First-principles data

| crystal | space group | system | functional | remark | magnetization M [μB per atom] |
|---|---|---|---|---|---|
| KCuGeS₃ | C2/c | - | DFT (r2SCAN) | - | 0.00 |
| Li4NiPd3O8 | C2/m | - | r2SCAN+U | - | 0.00 |
| Sr₃Rh₂O₇ | Pbcn | - | DFT (r2SCAN) | the magnetic order is undecided | 0.17 |
| PaPtAl | F-43m | - | DFT (r2SCAN) | - | 0.00 |
| Sr2NiGe3 | Fmmm | - | DFT (r2SCAN) | - | 0.00 |
| Y₃Ni₂ | Cmmm | - | DFT (r2SCAN) | - | 0.12 |
| Pd₅AgSn₃ | P6₃/mcm | - | DFT (r2SCAN) | - | 0.00 |
| Mn3Sn2 | Pnma | +3.6% shear strain between [100] and [010] | DFT (PBEsol) | - | 1.31 |
| Sn7Ge3 | P-3 | - | DFT (r2SCAN) | - | 0.00 |
| In₂MnZnF₆ | Fm3̄m | under biaxial strain of +2% in the (110) plane | PBEsol+U | - | 0.50 |
| V2Co2Pd | P4/mbm | - | DFT (r2SCAN) | - | 0.00 |
| Cs₃BaPb₂Po(CO₃)₂F₃ | P3m1 | - | PBE0 | - | 0.00 |